Simulation summary

When AlHF2 (P-1) is calculated with r²SCAN+rVV10, the net magnetic moment is 0.00 μB/formula unit.

When Eu$_2$O$_6$S (C2/c, no. 15) is calculated with vdW-DF2, the total spin moment is 12.00 μB per formula unit.

We ran r2SCAN on Al$_2$TaSc (I4/mmm, no. 139) and found that its magnetic moment is 0.00 μB/formula unit.

When NbTaVO$_6$ (C2/m, no. 12) is calculated with HSE03 (remark: another spin order may be lower), the magnetic moment is 2.99 μB/formula unit.

We ran r2SCAN on Sr3AtO7 (Cm) and found that its total spin moment is 1.00 μB/formula unit.

We ran PBEsol on Ni$_3$Mn$_2$Rh$_3$Fe$_8$ (Amm2, no. 38) (remark: doubtful; another spin order may be lower) and found that its net magnetic moment is 15.08 μB/formula unit.

When CoMnB (P$\bar{6}$2m, no. 189) is calculated with PBE, the magnetic moment is 3.70 μB/formula unit.

We ran PBEsol on Pd$_2$FeCrP$_2$ (P$\bar{6}$2m, no. 189) (remark: another spin order may be lower) and found that its net moment per formula unit is 4.97 μB.

We ran r2SCAN on La2PdAs2 (P63/mmc) and found that its magnetic moment per formula unit is 0.00 μB.

We ran WC on Cu$_5$Ni$_7$ (Pmm2, no. 25) (remark: other calculations of this phase find no net moment) and found that its M$_{tot}$ is 2.90 μB per formula unit.

When CdYLaSe$_4$ (Imma, no. 74) is calculated with r²SCAN+rVV10, the total spin moment per formula unit is 0.00 μB.

We ran r2SCAN on Ti$_2$Ge$_3$ (Cmce, no. 64) and found that its net magnetic moment is 0.00 μB per formula unit.

When Mn$_2$CdNAs (Cmcm, no. 63) is calculated with WC, the total spin moment per formula unit is 0.00 μB.

When MnPbLi$_2$I$_6$ (R3, no. 146) is calculated with r²SCAN+U+rVV10, the total spin moment per formula unit is 0.00 μB.

We ran r2SCAN on NbCuAgCsTe$_4$ (Ama2, no. 40) and found that its net moment per formula unit is 0.00 μB.

When AgMgZnAlO₄ (Pc) is calculated with r2SCAN, the total magnetic moment is 0.00 μB per formula unit.

We ran r2SCAN on NbMnCo$_3$Te$_4$ (Cm, no. 8) and found that its total magnetic moment is 0.00 μB per formula unit.

When Rh$_5$V$_2$Si (Pbam, no. 55) is calculated with r2SCAN, the total magnetic moment is 0.00 μB/formula unit.

We ran rev-vdW-DF2 on Al$_3$AuNb$_2$ (P4/mmm, no. 123) and found that its net moment per formula unit is 0.00 μB.

We ran r²SCAN+rVV10 on cubic Laves phase Fe$_2$Y and found that its magnetic moment per formula unit is 3.7 μB.

We ran r2SCAN on NbCuS$_2$ (P6$_3$mc, no. 186) and found that its total spin moment is 0.00 μB per formula unit.

When double perovskite RuLa$_2$LiO$_6$ is calculated with HSE06 (remark: other calculations of this phase find no net moment), the total spin moment is 3.0 μB/formula unit.

When GaCs$_3$S$_3$ (C2/m, no. 12) is calculated with r2SCAN, the magnetic moment is 0.00 μB/formula unit.

We ran r2SCAN on Th$_2$CN (R$\bar{3}$m, no. 166) and found that its total spin moment per formula unit is 0.00 μB.